Computed values

We ran DFT-r2SCAN on tetragonal Na<sub>2</sub>AgPS<sub>4</sub> (I-42m) and found that its net magnetic moment is 0.00 μB per formula unit.